Calculated properties

Compound; Symmetry; Functional; Result
In₃PAsSb; Imm2; PET-MAD-S 1.6 (machine-learned potential); "unit cell volume 354.0 Å³; number of atoms in the cell 12"
Ti₃Si; Pm3̄m; MS-B86bl; "unit cell volume 62.81 Å³; number of formula units Z 1"